DFT results

[HSE06 hybrid DFT] gallium monoarsenide (GaAs), zinc dopant on a gallium site neighboring a selenium dopant on an arsenic site (remark: shallow levels aren't counted): only stable charge = 0 e